{"formula": "HfNbP₂", "sg": "P-6m2", "xc": "PBEsol", "conventional cell volume (Z = 2) [Å³]": 133.4}
{"formula": "HfW2N3", "sg": "P21/m", "xc": "LDA", "conventional cell volume [Å³]": 122.9, "number of formula units Z": 2}
{"formula": "SrIn2As2", "sg": "P63/mmc", "xc": "r²SCAN", "conventional cell volume (10 atoms) [Å³]": 285.1}
{"formula": "W2Pd12InGa", "sg": "I4/mmm", "xc": "PET-OMat-S (machine-learned potential)", "conventional cell volume [Å³]": 495.7, "number of formula units Z": 2}